According to r2SCAN meta-GGA, Eu2O2(CN2) in P-3m1 has a worst-axis ρ$_{0λ}$ of 753 ×10⁻¹⁶ Ω m² and a degree of transport spin polarisation of 100 %.

At the r2SCAN meta-GGA level, hexagonal LaNi$_{2}$B in P6$_{2}$22 shows a worst-axis ρ$_{0λ}$ of 26.1 ×10⁻¹⁶ Ω m².

At the r2SCAN meta-GGA level, hexagonal SrCuOSe in P6$_{3}$mc shows a worst-axis ρ$_{0λ}$ of 136 ×10⁻¹⁶ Ω m² and a degree of transport spin polarisation of -39 %.

According to r2SCAN meta-GGA, Sr3Rh4Ga2 in C2/m has a worst-axis ρ$_{0λ}$ of 45.7 ×10⁻¹⁶ Ω m².

At the r2SCAN meta-GGA level, monoclinic VMo$_{2}$Pd$_{8}$ in C2/m shows a worst-axis ρ$_{0λ}$ of 23.8 ×10⁻¹⁶ Ω m².

At the r2SCAN meta-GGA level, Cu10Ge3 in P63 shows a worst-axis ρ$_{0λ}$ of 15.4 ×10⁻¹⁶ Ω m².

At the r2SCAN meta-GGA level, tetragonal FePd$_{4}$CuGa$_{2}$ in P4/mmm shows a worst-axis ρ$_{0λ}$ of 32.2 ×10⁻¹⁶ Ω m².

According to r²SCAN+rVV10, NaAg2IrCl8 in P2/m, monoclinic has a worst-axis ρ$_{0λ}$ of 106 ×10⁻¹⁶ Ω m² and a degree of transport spin polarisation of -83 %.

At the r²SCAN+rVV10 level, orthorhombic SrGaAs in Pnma shows a worst-axis ρ$_{0λ}$ of 681 ×10⁻¹⁶ Ω m².

At the r2SCAN meta-GGA level, Pt2MnIn in I4/mmm shows a worst-axis ρ$_{0λ}$ of 22.1 ×10⁻¹⁶ Ω m² and a degree of transport spin polarisation of 41 %.

At the r2SCAN meta-GGA level, triclinic Pd$_{7}$CuAu$_{4}$ in P$\bar{1}$ shows a worst-axis ρ$_{0λ}$ of 17.0 ×10⁻¹⁶ Ω m² and a degree of transport spin polarisation of 20 %.

At the r2SCAN meta-GGA level, trigonal LaCeCu$_{2}$Ge$_{2}$ in P$\bar{3}$m1 shows a worst-axis ρ$_{0λ}$ of 198 ×10⁻¹⁶ Ω m² and a degree of transport spin polarisation of 1 %.

According to r2SCAN meta-GGA, tetragonal TaCuGa in I4/mmm has a worst-axis ρ$_{0λ}$ of 15.5 ×10⁻¹⁶ Ω m².

According to r2SCAN meta-GGA, tetragonal Sr$_{2}$Zn$_{4}$InGa$_{3}$ in P$\bar{4}$m2 has a worst-axis ρ$_{0λ}$ of 16.0 ×10⁻¹⁶ Ω m².

At the r2SCAN meta-GGA level, YTaRh2 in P4/mmm shows a worst-axis ρ$_{0λ}$ of 27.2 ×10⁻¹⁶ Ω m².

At the r2SCAN meta-GGA level, Y8GaAl2 in C2/m shows a worst-axis ρ$_{0λ}$ of 46.5 ×10⁻¹⁶ Ω m² and a degree of transport spin polarisation of 11 %.